Calculated properties

Mo₁₆Ti₄AlS₃₂ (space group P4̄3m), double counting: fixed, bands: r2scan, kelvin: 600 / r2SCAN+DMFT at 600 K with a fixed double counting, paramagnetic / DMFT spectral gap in the paramagnetic state 0.0 eV / largest long-time local moment (z component, paramagnetic DMFT) 0.79 μB / largest single-axis instantaneous local moment from dynamical mean-field theory 1.67 μB
MnCoP2 (space group Pmn21), u: 7.3, j: 0.88, double counting: fixed, bands: r2scan, kelvin: 600 / r2SCAN+DMFT at 600 K with U = 7.3 eV, J = 0.88 eV and a fixed double counting, paramagnetic / DMFT spectral gap in the paramagnetic state 0.0 eV / largest long-time local moment (z component, paramagnetic DMFT) 0.62 μB / largest single-axis instantaneous local moment from dynamical mean-field theory 2.00 μB